DFT results

## ordered GeAs₀.₅P₀.₅ (Amm2, #38), 1 + 1 superlattice
PBEsol results
mean density of states in a window of roughly ±0.4 eV centred on EF: 0.259 states/eV per atom

## MAX-phase Ti₂GaC, Mo replacing Ti, 1 in 16
HSE12 results
mean density of states in a window of roughly ±0.4 eV centred on EF: 0.230 states/eV per atom

## NiSi (Pmmn, #59)
PBEsol+SOC results
mean density of states in a window of roughly ±0.4 eV centred on EF: 0.281 states/eV per atom

## Ta₂TiNb₃C₆ (P3m1, #156)
PBEsol results
mean density of states in a window of roughly ±0.4 eV centred on EF: 0.445 states/eV per atom

## Pd2AuAgSn4 (P2/m), neutral Au-on-Ag antisite, 32-atom cell
r2SCAN+SOC results
mean density of states in a window of roughly ±0.4 eV centred on EF: 0.352 states/eV per atom

## CoGa₅ (I4/mcm, #140), Cd replacing Ga (2-fold site), 1 in 20
r²SCAN results
mean density of states in a window of roughly ±0.4 eV centred on EF: 0.405 states/eV per atom

## BaZn₅ (Cmcm, #63)
BEEF-vdW results
mean density of states in a window of roughly ±0.4 eV centred on EF: 0.429 states/eV per atom

## TiAlRu (Pmma, #51)
SCAN+rVV10 results
mean density of states in a window of roughly ±0.4 eV centred on EF: 0.607 states/eV per atom

## Mo₃VSe₅Te₃ (Pm, #6)
LAK results
mean density of states in a window of roughly ±0.4 eV centred on EF: 0.401 states/eV per atom

## La₂IrGe₃ (P6/mmm, #191), Pd replacing Ir, 1 in 4
r2SCAN+D3(BJ)+SOC results
mean density of states in a window of roughly ±0.4 eV centred on EF: 0.402 states/eV per atom

## Ni₂AuSn₄ (R3̄m, #166)
LDA results
mean density of states in a window of roughly ±0.4 eV centred on EF: 0.383 states/eV per atom

## TiCuAl₅ (R3m, #160), Zn replacing Al (site 4 of 5), 1 in 20
HSE06 results
mean density of states in a window of roughly ±0.4 eV centred on EF: 0.469 states/eV per atom